{"compound": "ScZnAl2", "space_group": "Ama2", "method": "DFT-r2SCAN", "shear modulus G [GPa]": 55.9, "Young's modulus [GPa]": 139, "Poisson ratio": 0.24, "D_calc [g/cc]": 4.06, "bulk modulus (K) [GPa]": 89.6, "universal anisotropy index A^U": 0.13}